First-principles data

Crystal, Symmetry, Method, Result
triclinic Cd2HgSnTe4, "P1, No. 1", hybrid DFT (HSE06), volume of the conventional unit cell (Z = 1) 273.2 Å³
hexagonal Sc2MgC, "P63/mmc, No. 194", DFT (r2SCAN), volume of the conventional unit cell 311.0 Å³; number of formula units Z 4
orthorhombic ordered Sn0.5Si0.5TiO4, "Cmm2, No. 35", SevenNet-0+D3(BJ) (machine-learned potential), volume of the conventional unit cell 246.9 Å³; number of atoms in the cell 24; volume per atom 10.29 Å³
tetragonal YAuZn2Ge, "I4mm, No. 107", DFT (r2SCAN), volume of the conventional unit cell (Z = 2) 187.0 Å³